Calculated properties

Rh5Ni4 in I4/mmm, (001) surface, 3.6 Å film | HSE | net moment 1.2 μB/atom
CrPd12In3 in P4/mmm | r²SCAN | net moment 0.0 μB/atom
Co7Au in Fm-3m | LDA (VWN) | net moment 1.4 μB/atom
WCr3 in Cmcm | r²SCAN | net moment 0.0 μB/atom
Mn8N, (111)-oriented slab, roughly 8 Å in thickness, outermost Mn sites occupied by Fe | HSE | net moment 2.7 μB/atom
Ba4P2S in Pnma | r2SCAN+rVV10 | net moment 0.0 μB/atom
pyrochlore Cu2Hg2SF6 | r²SCAN | net moment 0.2 μB/atom
CsCdAs in P-6m2 | r2SCAN+rVV10 | net moment 0.0 μB/atom
La2YMg5 in I4/mmm | r²SCAN | net moment 0.0 μB/atom
NbCoSi in P-62m | r²SCAN | net moment 0.0 μB/atom
Cu2Fe3Ti(PO4)6 in P1 | r2SCAN+U | net moment 0.1 μB/atom
TiVN2 in Fd-3m | GGA-PBEsol | net moment 0.0 μB/atom
CrNiB3 in Cmcm | r²SCAN | net moment 0.0 μB/atom
MnPt2Sb in I4/mmm | optB86b-vdW+SOC | net moment 1.0 μB/atom
InV4Te8 in C2/m | r2SCAN+rVV10 (remark: the magnetic order is undecided) | net moment 0.6 μB/atom
C2H4O2SeS in Pc | r2SCAN+D4 | net moment 0.0 μB/atom
AcON in C2/m | r²SCAN | net moment 0.0 μB/atom
C12H12Br2Cl2CuN2 in P-1, +3% biaxial strain in the (001) plane, other dimensions held | rVV10 | net moment 0.0 μB/atom
Mn5Al8 in I-43m | r²SCAN | net moment 0.0 μB/atom
CsCo2PuCl8 in R32 | r2SCAN+U | net moment 0.1 μB/atom
NdBrF2 in R-3m | r2SCAN+rVV10 (remark: 4f moments left out) | net moment 0.0 μB/atom
HgZnSnTe4 in I-4 | r2SCAN+rVV10 | net moment 0.0 μB/atom
CrTi2HfN4 in R3m | OFR2 | net moment 0.3 μB/atom
Sc3Se4 in Cmmm | r2SCAN+rVV10 | net moment 0.0 μB/atom